Within HSE, the Li-Li pair (Li_{Mg}–Li_{Mg}) in MgO is found to have a net spin moment (charge 0) of 2 μB, a net spin moment (charge -1) of 1 μB and a net spin moment (charge -2) of 0 μB.
Within HSE, the Al-P pair (Al_{Si}–P_{Si}) in zircon-type HfSiO4 (remark: Al_Si–P_Si(-2) has rearranged away from the named sites) is found to have a net spin moment (charge -2) of 0 μB.